tetragonal LaFeCoB$_2$ (I$\bar{4}$m2) was studied in SevenNet-l3i5 (machine-learned potential), where its cell volume (10 atoms) equals 136.8 Å³.

Within r2SCAN, triclinic Li$_4$IrO$_5$ (P$\bar{1}$) is found to have a cell volume (Z = 2) of 175.4 Å³.

SnBiSbSe4 (R3m) was studied in rev-vdW-DF2, where its cell volume (hexagonal axes) equals 564.3 Å³ and its number of formula units Z equals 3.

Within r2SCAN, tetragonal Li$_2$Be$_2$PSb (P4mm) is found to have a cell volume of 93.15 Å³ and a number of atoms in the cell of 6.

tetragonal RbNa$_2$TcO$_4$ (I$\bar{4}$) was studied in PBEsol, where its cell volume (Z = 2) equals 268.0 Å³.

Within r2SCAN+rVV10, ullmannite-type BiIrTe is found to have a cell volume (12 atoms) of 279.7 Å³ and a volume per atom of 23.31 Å³.

Within MACE-MPA-0 (machine-learned potential), tetragonal ZnHg$_4$Se$_2$Te$_3$ (I$\bar{4}$m2) is found to have a cell volume of 663.4 Å³, a number of formula units Z of 2 and a volume per atom of 33.17 Å³.

monoclinic MgAlSe$_2$I (P2/m) was studied in TPSS, where its cell volume (5 atoms) equals 140.3 Å³.

Within r2SCAN, cubic molybdenum (Mo) (Fd$\bar{3}$m) is found to have a cell volume of 389.3 Å³ and a number of atoms in the cell of 24.

orthorhombic cesium lead bromide (Pnma) was studied in SevenNet-0 (machine-learned potential), where its cell volume equals 815.4 Å³ and its number of formula units Z equals 4.

Within LDA, elpasolite cesium sodium yttrium chloride is found to have a cell volume of 1130 Å³, a number of atoms in the cell of 40 and a volume per atom of 28.24 Å³.

Within HSE06, rhombohedral Ta$_2$Cr$_3$Co (R$\bar{3}$m) (remark: doubtful) is found to have a cell volume (hexagonal axes, 18 atoms) of 248.1 Å³.

orthorhombic Ta$_3$W (Immm) was studied in r2SCAN, where its cell volume (Z = 2) equals 139.5 Å³.

Within r2SCAN, AuAg4Sn (C2/m) is found to have a cell volume of 219.7 Å³ and a number of atoms in the cell of 12.

Within r2SCAN, hexagonal CaTh$_2$Cu$_3$Si$_3$ (P$\bar{6}$m2) is found to have a cell volume (Z = 1) of 180.5 Å³ and a volume per atom of 20.05 Å³.

orthorhombic ScGaAlN$_3$ (Imm2) was studied in PBE, where its cell volume (12 atoms) equals 120.0 Å³.

Within r2SCAN, NaNbO3 (P-1) is found to have a cell volume (Z = 2) of 135.0 Å³ and a volume per atom of 13.50 Å³.

Within r2SCAN+U, triclinic LiFeAsO$_3$ (P1) is found to have a cell volume of 155.2 Å³ and a number of formula units Z of 2.

monoclinic K$_2$PuSbTe$_4$ (P2/m) was studied in r2SCAN+rVV10, where its cell volume equals 287.5 Å³ and its number of atoms in the cell equals 8.

epsilon-FeSi (P213) was studied in PBEsol, where its cell volume (Z = 4) equals 85.53 Å³.

Ti4InGa (C2/m) was studied in PBEsol, where its cell volume equals 201.3 Å³ and its number of formula units Z equals 2.

Within PBEsol, AgAlSe2 (P-4m2) (remark: doubtful: it relaxed to a cell whose proportions differ from the given one's by over 8%) is found to have a cell volume (Z = 1) of 96.32 Å³ and a volume per atom of 24.08 Å³.

Within PBEsol, cubic La$_3$Cu$_4$Sn$_4$ (I$\bar{4}$3m) is found to have a cell volume (Z = 2) of 497.5 Å³ and a volume per atom of 22.62 Å³.

hexagonal thallium(I) chloride (TlCl) (P6$_3$/mmc) was studied in r2SCAN, where its cell volume (Z = 2) equals 131.7 Å³.

triclinic Be$_4$P$_6$N$_{12}$S (P1) was studied in r2SCAN, where its cell volume (Z = 1) equals 246.6 Å³.

CsK2Sb (Fm-3m) was studied in r2SCAN+rVV10, where its cell volume (Z = 4) equals 624.3 Å³.

Within LDA, tetragonal Co$_2$PdNi$_2$ (I4mm) is found to have a cell volume of 109.7 Å³, a number of atoms in the cell of 10 and a volume per atom of 10.97 Å³.

Within r2SCAN, orthorhombic Zr$_2$ON$_2$ (Immm) is found to have a cell volume (Z = 2) of 140.1 Å³ and a volume per atom of 14.01 Å³.

tetragonal Ca$_2$MgNSb (P4/mmm) was studied in HSE06, where its cell volume equals 103.6 Å³ and its number of atoms in the cell equals 5.

cubic AlAg$_3$ (Pm$\bar{3}$m) was studied in TM, where its cell volume (4 atoms) equals 65.25 Å³ and its volume per atom equals 16.31 Å³.

Within PBEsol, rhombohedral Sr$_3$Sc$_4$O$_9$ (R3) is found to have a cell volume (hexagonal axes) of 650.8 Å³ and a number of formula units Z of 3.

monoclinic ordered Ta$_{1.5}$Nb$_{0.5}$O$_5$ (Pm) was studied in SevenNet-l3i5 (machine-learned potential), where its cell volume equals 199.9 Å³ and its number of atoms in the cell equals 14.